Calculated properties

Within r2SCAN with HSE06's shift, a-Ge–As–S (50 at.% Ge, 19 at.% As and 31 at.% S) (remark: a learned potential made the glass) is found to have an index of refraction (n) for 1550 nm light of 3.919. Pt3NbSi in #115 was studied in DFT-r2SCAN, where its computed E_gap equals 0.00 eV. Y6SbAs2Se3 in #12 was studied in r2SCAN+rVV10, where its elastic stiffness constant C44 equals 83.2 GPa, its elastic stiffness constant C55 equals 41.9 GPa, its elastic stiffness constant C66 equals 38.3 GPa, its elastic stiffness constant C15 equals 20.4 GPa, its elastic stiffness constant C25 equals -10.3 GPa and its elastic stiffness constant C35 equals -7.6 GPa. Within DFT-r2SCAN, a Vac(Al)^{0} center in Al3Pt2 in #164 (Wyckoff 1a, (x, y, z) = (0, 0, 0), Al-rich chemical potentials) is found to have a ΔE_f without atomic relaxation of 2.55 eV and a change in total magnetization of 0.0 Bohr magnetons. Within DFT-r2SCAN, Zn2Ba2BrF7 in #11 is found to have a K_0 of 63 GPa. IrRu5V6 in #10 was studied in DFT-r2SCAN, where its plasma frequency equals 2.50 eV, its v_F,rms equals 2.67 ×10⁵ m/s, its ρλ equals 23.7 ×10⁻¹⁶ Ω m², its lowest free-carrier plasma energy equals 1.73 eV, its maximum plasma frequency equals 3.42 eV and its product of resistivity and electron mean free path along the most favourable axis equals 13.1 ×10⁻¹⁶ Ω m². a MoTeS/Bi2Te2S heterobilayer was studied in r2SCAN+rVV10, where its binding energy between the layers equals 15.7 meV/Å², its vertical distance between the layers equals 3.53 angstrom and its interface dipole equals 0.0939 eV. Within r2SCAN+rVV10, P-3m1 Ni2In3(01-11) on Pbcn AlTaO4(010) (remark: this method failed a lab check: work of separation) is found to have a work of separation per unit area of 0.761 J m⁻². Within r2SCAN+U, Na3VF6 in P21/c is found to have a principal component of the electric field gradient at the vanadium site of 8.78 ×10²¹ V/m², a vanadium electric field gradient (EFG) asymmetry parameter of 0.30, a magnitude of C_Q(V) of 11.0 MHz and a highest zero-field quadrupole resonance frequency of the V nuclei of 2.34 MHz. Within DFT-r2SCAN, Hg2AgPO4 in #55 is found to have a formation enthalpy of -1.31 eV per atom. Al3Pd2CoHf3 in #189 was studied in DFT-r2SCAN, where its mean Bader charge on hafnium atoms equals 1.59 e, its mean Bader charge on cobalt atoms equals -3.23 e, its mean Bader charge on palladium atoms equals -2.52 e and its mean Bader charge on aluminum atoms equals 1.16 e. Within MS2, γ-Ti3O5 in C2/c (remark: doubtful: the average over energy may be far from the value at the Fermi level itself, and can even change the other way) is found to have an electronic density of states near the Fermi level (within about 0.4 eV) of 0.638 states/eV per atom.